HSE06 hybrid DFT gives CrCo3N4 (I-42m, No. 121) a computed energy gap for one spin direction of 0.46 eV.